DFT (LDA) predicts that TaHfC2 (space group #12) has a volume of 11.3 Å³ per atom.